First-principles data

rubidium mercury chloride (Rb2HgCl4) (P21/m) was studied in r2SCAN+rVV10, where its electron effective mass along the b axis equals 0.62 m_e, its me* along c equals 0.70 m_e and its me* (⊥ bc) equals 0.81 m_e. AgAlGeSe4 (I-4) (600 K) was studied in r2SCAN+rVV10, where its a-axis phonon thermal conductivity κph equals 0.87 W/(m·K), its b-direction phonon thermal conductivity kph equals 0.87 W/(m·K) and its phonon thermal conductivity parallel to c equals 0.92 W/(m·K). Zr4RhZn (P4/mmm) was studied in r2SCAN, where its occupation n_4d per Zr atom equals 3.1, its mean energy of the filled zirconium 4d states measured from the Fermi level equals -1.66 eV, its occupation n_4d per Rh atom equals 8.4, its mean energy of the filled rhodium 4d states measured from the Fermi level equals -2.98 eV, its occupation n_3d per Zn atom equals 9.9 and its mean energy of the filled zinc 3d states measured from the Fermi level equals -7.28 eV. La on Ba's site in BaMg5As4 (P-3m1) (in the growth that favours it most) was studied in r2SCAN with HSE06 band edges, where its formation energy for EF in the middle of the band gap equals -0.43 eV. Within r2SCAN shifted to the HSE06 gap, Y6AgSi2S14 (P1) is found to have a real part of the refractive index at 589 nm with the electric field 57° off the b axis of 2.63, a real part of the refractive index at 589 nm with the electric field 43° off the b axis of 2.76 and a RI at 589 nm (39° from the c axis) of 2.74. Within HSE06 + SOC, free carriers (electrons) in barium strontium arsenide (BaSrAs6) (Cm) is found to have a Seebeck coefficient at 600 K and a carrier concentration of 1e+18 cm⁻³ of 6 uV/K, a Seebeck coefficient at 600 K and a carrier concentration of 1e+19 cm⁻³ of -35 uV/K, a Seebeck coefficient at 600 K and a carrier concentration of 1e+20 cm⁻³ of -137 uV/K and a Seebeck coefficient at 600 K and a carrier concentration of 1e+21 cm⁻³ of -64 uV/K. Within r2SCAN, VCrRhPt (I-4m2) is found to have a V/N of 13.9 A^3/atom. Within r2SCAN, tantalum molybdenum carbide (TaMoC) (P4/nmm) is found to have an optical dielectric constant (real part, 633 nm) of 4.0 and an Im(ε) at 633 nm of 26.